r2SCAN run on MgNiSi (space group P4122, No. 91), NM calculation finished: formation enthalpy = -0.41 eV atom⁻¹
r2SCAN run on NbNi2Be3 (space group Pmn21) finished: formation enthalpy = -0.31 eV atom⁻¹
PBEsol run on HoAg2Si2 (space group I4/mmm, No. 139) finished: formation enthalpy = -0.46 eV atom⁻¹
r2SCAN run on Tl2Co3O3(SO4)2 (space group P321, No. 150) finished: formation enthalpy = -1.29 eV atom⁻¹
r2SCAN+U run on β-CrAsO4 finished: formation enthalpy = -1.82 eV atom⁻¹; vs observed: CrAsO4 (phase not stated): formation enthalpy -1062.1 kJ/mol (298.15 K)
r2SCAN+rVV10 run on LiCu3Se3 (space group P21/m) finished: formation enthalpy = -0.41 eV atom⁻¹
LAK run on SnGeO2 (space group P4mm) (remark: doubtful: it includes the strain energy of another functional's geometry) finished: formation enthalpy = -1.28 eV atom⁻¹
r2SCAN run on AgBa2F6 (space group I4/mmm, No. 139) finished: formation enthalpy = -3.19 eV atom⁻¹
r2SCAN+U run on TiOF (space group P21/c, No. 14) finished: formation enthalpy = -3.39 eV atom⁻¹
PBEsol run on Pt2TeS (space group Fmmm, No. 69) finished: formation enthalpy = -0.21 eV atom⁻¹
r2SCAN+rVV10 run on RaHgSe2 (space group Amm2, No. 38) finished: formation enthalpy = -1.30 eV atom⁻¹
PET-MAD-S 1.6 (machine-learned potential) run on Ti2ZrN3 (space group P2/m, No. 10) finished: formation enthalpy = -1.93 eV atom⁻¹